Calculated properties

* ZrTiGe₂As₂ (space group P4mm): PBEsol+DMFT maximum dynamically screened moment of a d shell in the paramagnetic state 0.083 μB, largest instantaneous d-electron local moment 1.605 μB, mass enhancement factor 1.045
* Co3Pt3Cu (space group Cm), +6.75% shear strain between [001] and [010]: PBEsol+DMFT maximum dynamically screened moment of a d shell in the paramagnetic state 1.342 μB, largest instantaneous d-electron local moment 1.791 μB, mass enhancement factor 2.906
* NiPt₈(001) slab (space group I4/mmm), 3.9 Å slab: PBEsol+DMFT maximum dynamically screened moment of a d shell in the paramagnetic state 0.692 μB, largest instantaneous d-electron local moment 1.061 μB
* Pd2NiTe6 (space group P-31m): PBEsol+DMFT maximum dynamically screened moment of a d shell in the paramagnetic state 0.085 μB, largest instantaneous d-electron local moment 1.016 μB